compound, space group, theory, result
Ra2PuO2(PO4)2, C2/m, r2SCAN+U, Pu 6d orbital occupancy per atom 1.6; occupied Pu 6d band center relative to the valence band maximum -3.90 eV; Pu 5f orbital occupancy per atom 4.8; occupied Pu 5f band center relative to the valence band maximum -1.87 eV; P 3p orbital occupancy per atom 1.1; occupied P 3p band center relative to the valence band maximum -4.51 eV
W2NiLi2O8, "P-1, #2", r2SCAN+U, Ni 3d orbital occupancy per atom 8.2; occupied Ni 3d band center relative to the valence band maximum -2.29 eV; W 5d orbital occupancy per atom 3.0; occupied W 5d band center relative to the valence band maximum -4.23 eV; O 2p orbital occupancy per atom 4.9; occupied O 2p band center relative to the valence band maximum -2.64 eV